Simulation summary

With r2SCAN meta-GGA, we obtain for tetragonal barium hafnium nitride (BaHfN2) [P4/nmm, no. 129] a unit cell volume of 142.7 Å³ and a number of atoms in the cell of 8.
With DFT (PBEsol), we obtain for MgCd4O5 [R-3m] a cell volume (hexagonal axes) of 370.2 Å³ and a number of atoms in the cell of 30.
With r2SCAN meta-GGA, we obtain for orthorhombic Sr2ZnSbBi [Pmmn, no. 59] a unit cell volume of 330.5 Å³ and a number of formula units Z of 2.
Calculations on Ca6Si2O [P21/c] with r2SCAN meta-GGA yield a cell volume (18 atoms) of 447.7 Å³ and a volume per atom of 24.87 Å³.
With r2SCAN meta-GGA, we obtain for trigonal Au2In3 intermetallic [P-3m1, no. 164] a volume of the conventional unit cell of 116.2 Å³ and a number of formula units Z of 1.
With r2SCAN+rVV10, we obtain for monoclinic SnGeO2F4 [P2_1/c, no. 14] a volume of the conventional unit cell of 353.0 Å³, a number of formula units Z of 4 and a volume per atom of 11.03 Å³.
Calculations on tetragonal potassium calcium phosphide (KCaP) [P4/nmm, no. 129] with MACE-MPA-0 (machine-learned potential) yield a conventional cell volume of 184.8 Å³ and a number of formula units Z of 2.
Calculations on trigonal Ga2AlBSb4 [P3m1, no. 156] with BLYP yield a volume of the conventional unit cell of 230.4 Å³ and a number of atoms in the cell of 8.
With r2SCAN meta-GGA, we obtain for orthorhombic hafnium nitride (Hf4N) [Cmce, no. 64] a cell volume (20 atoms) of 368.2 Å³.
Calculations on hexagonal titanium nitride (Ti3N) [P6_322, no. 182] with r2SCAN+SOC yield a cell volume (8 atoms) of 110.2 Å³.
Calculations on rhombohedral mercury cadmium telluride (Hg2Cd3Te5) [R3m, no. 160] with SOGGA yield a conventional cell volume (hexagonal axes, 30 atoms) of 1019 Å³.
With r2SCAN meta-GGA, we obtain for Ta2Mn4Al3C3 [Cmcm] a volume of the conventional unit cell (48 atoms) of 571.7 Å³.
With HISS, we obtain for tetragonal Ti3AuRh2 intermetallic [P4/mmm, no. 123] (remark: doubtful) a unit cell volume of 93.75 Å³ and a number of formula units Z of 1.
With r2SCAN meta-GGA, we obtain for Co4Ge [P213] a volume of the unit cell of 230.8 Å³, a number of formula units Z of 4 and a volume per atom of 11.54 Å³.
With HISS, we obtain for hexagonal Nb4GePN2 [P-6m2, no. 187] a volume of the unit cell (Z = 1) of 107.5 Å³.
With r2SCAN+rVV10, we obtain for triclinic C12H8Cu3N14O6 [P-1, no. 2] a unit cell volume of 476.9 Å³, a number of atoms in the cell of 43 and a volume per atom of 11.09 Å³.
Calculations on cubic aluminium nitride (AlN) [F-43m, no. 216] with HSE06 hybrid DFT yield a unit cell volume of 83.18 Å³ and a number of formula units Z of 4.
With r2SCAN meta-GGA, we obtain for rhombohedral indium boride (In4B) [R-3m, no. 166] a unit cell volume (hexagonal axes) of 4268 Å³ and a number of atoms in the cell of 180.
Calculations on PdMnSbBi [P3m1] with PET-OMat-S (machine-learned potential) yield a unit cell volume (Z = 1) of 88.55 Å³.
Calculations on orthorhombic InAlAsBi [Pmm2, no. 25] with DFT (PBEsol) yield a unit cell volume of 119.2 Å³, a number of formula units Z of 1 and a volume per atom of 29.81 Å³.
With DFT (PBEsol), we obtain for monoclinic Pt7In3 intermetallic [C2/m, no. 12] a unit cell volume of 324.6 Å³ and a number of atoms in the cell of 20.
With PBE+D3(BJ), we obtain for Ta2PAsS6 [Cm] a unit cell volume of 395.8 Å³ and a number of atoms in the cell of 20.
With rSCAN, we obtain for cubic titanium platinum silicide (TiPtSi) [F-43m, no. 216] a unit cell volume (12 atoms) of 202.3 Å³ and a volume per atom of 16.86 Å³.
With SevenNet-l3i5 (machine-learned potential), we obtain for tetragonal Ti5RuFe4 intermetallic [P4/mmm, no. 123] a unit cell volume (10 atoms) of 132.4 Å³.
Calculations on orthorhombic TaNbRu intermetallic [Fmm2, no. 42] with OFR2 yield a cell volume (Z = 4) of 195.4 Å³ and a volume per atom of 16.28 Å³.
Calculations on cubic ScRhCuAl intermetallic [F-43m, no. 216] with OFR2 yield a volume of the unit cell of 235.3 Å³ and a number of atoms in the cell of 16.
Calculations on 2H-copper indium oxide [P6_3/mmc, no. 194] with MACE-MPA-0+D3(BJ) (machine-learned potential) yield a volume of the conventional unit cell of 112.3 Å³ and a number of formula units Z of 2.
Calculations on monoclinic magnesium bismuth oxide (MgBi2O4) [C2/m, no. 12] with CHGNet 0.3.0 (machine-learned potential) yield a cell volume (14 atoms) of 214.0 Å³.
With r2SCAN+rVV10, we obtain for hexagonal ErAgSn intermetallic [P6_3mc, no. 186] a volume of the conventional unit cell (Z = 2) of 136.9 Å³.
With SevenNet-0 (machine-learned potential), we obtain for nitratine (nitrate of soda) a unit cell volume (hexagonal axes) of 391.2 Å³ and a number of formula units Z of 6.
With TM, we obtain for hexagonal Ta4ZnGeC2 [P-6m2, no. 187] a volume of the conventional unit cell of 112.3 Å³, a number of formula units Z of 1 and a volume per atom of 14.04 Å³.
Calculations on SnZn7Se4Te4 [Pm] with rev-vdW-DF2 yield a cell volume (16 atoms) of 361.2 Å³ and a volume per atom of 22.57 Å³.